Computed values

orthorhombic MnNi3Zn4 in Immm, #71 | r2SCAN | width of the hyperbolic frequency range 0.00 eV | absorptive part ε2 of the interband dielectric function averaged from 800 to 2500 nm 46
triclinic C14H20MnN2O10 in P-1, #2 | rVV10 | G_VRH 8.09 GPa | E_VRH 21.45 GPa | highest spin moment of any atom 4.353 Bohr magnetons | Poisson's ratio (Voigt–Reuss–Hill average) 0.326
Sr2PdH4 in Pnma | r2SCAN | mean on-site force constant Φii of Sr 74 N/m | mean on-site force constant Φii of Pd 122 N/m | mean on-site force constant Φii of H 47 N/m
orthorhombic YPd5P2 in Immm, #71 | r2SCAN | closest Pd–P contact distance 2.27 Å | closest Y–P contact distance 3.04 Å
tetragonal Ca2Pt3Zn4In in P-4m2, #115 | r2SCAN | elastic stiffness constant C11 110 GPa | elastic stiffness constant C12 79.8 GPa | elastic stiffness constant C13 81.1 GPa | elastic stiffness constant C33 149 GPa | elastic stiffness constant C44 29.5 GPa | elastic stiffness constant C66 31.4 GPa
Li3PaSn2S6 in C2/m | r2SCAN | V/N 21.7 Å³/atom
cubic PtIn6Ge2O9 in Fm-3m, #225, Pt antisite on the Ge site | HSE06 | transition level (3-/4-) above Ev 2.22 eV | transition level (3-/4-) below Ec 0.33 eV
NiRh3Ga4 in Fmmm | r2SCAN | DOS at EF 0.37 per eV per atom